DFT results

With DFT (r2SCAN), we obtain for GaAl5 (P-3m1) a Drude plasma energy ħΩ_p of 11.28 eV, an rms band velocity at the Fermi level of 14.4 ×10⁵ m/s, a figure of merit ρ0λ of 5.89 ×10⁻¹⁶ Ω m², a lowest free-carrier plasma energy of 11.25 eV, a largest principal plasma frequency of 11.33 eV and a ρλ along the most favorable axis of 5.83 ×10⁻¹⁶ Ω m².

With DFT (r2SCAN), we obtain for Cu₃Sn₄Sr₂Zn (P4̄m2, tetragonal) a Drude plasma energy ħΩ_p of 5.19 eV, an rms band velocity at the Fermi level of 8.23 ×10⁵ m/s, a figure of merit ρ0λ of 15.4 ×10⁻¹⁶ Ω m², a lowest free-carrier plasma energy of 3.88 eV, a largest principal plasma frequency of 5.74 eV and a ρλ along the most favorable axis of 12.6 ×10⁻¹⁶ Ω m².

Calculations on Au₂PdY (Fmmm, orthorhombic) with DFT (r2SCAN) yield a Drude plasma energy ħΩ_p of 5.27 eV, an rms band velocity at the Fermi level of 7.93 ×10⁵ m/s, a figure of merit ρ0λ of 14.6 ×10⁻¹⁶ Ω m², a lowest free-carrier plasma energy of 4.77 eV, a largest principal plasma frequency of 6.08 eV and a ρλ along the most favorable axis of 11.1 ×10⁻¹⁶ Ω m².

Calculations on TiVNi6 (P-6m2) with DFT (r2SCAN) yield a Drude plasma energy ħΩ_p of 2.52 eV, an rms band velocity at the Fermi level of 2.35 ×10⁵ m/s, a figure of merit ρ0λ of 23.6 ×10⁻¹⁶ Ω m², a lowest free-carrier plasma energy of 2.50 eV, a largest principal plasma frequency of 2.56 eV and a ρλ along the most favorable axis of 18.8 ×10⁻¹⁶ Ω m².

Calculations on Ag₉Ga₂Sn (P4/mmm, tetragonal) with DFT (r2SCAN) yield a Drude plasma energy ħΩ_p of 7.18 eV, an rms band velocity at the Fermi level of 10.8 ×10⁵ m/s, a figure of merit ρ0λ of 10.7 ×10⁻¹⁶ Ω m², a lowest free-carrier plasma energy of 6.65 eV, a largest principal plasma frequency of 7.43 eV and a ρλ along the most favorable axis of 10.1 ×10⁻¹⁶ Ω m².

With DFT (r2SCAN), we obtain for Pd₂Sr₃ (P4/mbm, tetragonal) a Drude plasma energy ħΩ_p of 1.72 eV, an rms band velocity at the Fermi level of 4.21 ×10⁵ m/s, a figure of merit ρ0λ of 72.1 ×10⁻¹⁶ Ω m², a lowest free-carrier plasma energy of 1.65 eV, a largest principal plasma frequency of 1.86 eV and a ρλ along the most favorable axis of 60.3 ×10⁻¹⁶ Ω m².

Calculations on As8Se3 (R-3m) with r2SCAN+rVV10 yield a Drude plasma energy ħΩ_p of 1.49 eV, an rms band velocity at the Fermi level of 4.68 ×10⁵ m/s, a figure of merit ρ0λ of 107 ×10⁻¹⁶ Ω m², a lowest free-carrier plasma energy of 1.34 eV, a largest principal plasma frequency of 1.56 eV and a ρλ along the most favorable axis of 98.9 ×10⁻¹⁶ Ω m².

Calculations on AuRhY₂ (Amm2, orthorhombic) with DFT (r2SCAN) yield a Drude plasma energy ħΩ_p of 4.21 eV, an rms band velocity at the Fermi level of 5.00 ×10⁵ m/s, a figure of merit ρ0λ of 14.6 ×10⁻¹⁶ Ω m², a lowest free-carrier plasma energy of 3.41 eV, a largest principal plasma frequency of 4.70 eV and a ρλ along the most favorable axis of 12.3 ×10⁻¹⁶ Ω m².